r²SCAN+rVV10 gives Ag2SnTeS2 (space group Cmc21, #36) an isochoric specific heat at 298 K of 0.269 J/(g K).
r²SCAN gives AgAlSeS (space group Cc) an isochoric specific heat at 298 K of 0.366 J/(g K).
r²SCAN+rVV10 gives AgScP2S6 (space group P-31c) an isochoric specific heat at 298 K of 0.523 J/(g K).
r²SCAN predicts that ScRhF6 (space group R-3, #148) has an isochoric specific heat at 298 K of 0.620 J/(g K).